First-principles data

r2SCAN predicts that hcp indium metal (P6_3/mmc, no. 194) (remark: doubtful) has a mean Fermi speed of 14.00 10⁵ m/s.
PBEsol gives CaY2Ru (P4/mmm, no. 123) (remark: doubtful) a mean Fermi speed of 2.596 10⁵ m/s.